DFT results

When orthorhombic MnSiON (Pca21) is calculated with r²SCAN+U and HSE06, the C44 is 67.3 GPa, the C55 is 26.2 GPa and the C66 is 21.3 GPa. When monoclinic Zr2PuMg3N6 (C2/m) is calculated with r²SCAN shifted to the HSE06 gap, the computed offset of the absorption onset above the band gap is 0.06 eV, the threshold energy for direct absorption of 10 per micrometer is 2.02 eV, the direct absorption coefficient at 589 nm is 15 per μm and the ideal solar conversion efficiency of a 0.5 micron thick PV cell without phonon-assisted absorption is 25.8 %.